Simulation summary

1. Au₂InSn₂Si₃ (P-3m1, No. 164): DFT (r2SCAN) formation energy from the elements -0.08 eV/atom
2. ScNiPt2 (I4/mmm): DFT (r2SCAN) mean Bader charge on scandium atoms 1.67 e, mean Bader charge on nickel atoms 0.10 e, mean Bader charge on platinum atoms -0.89 e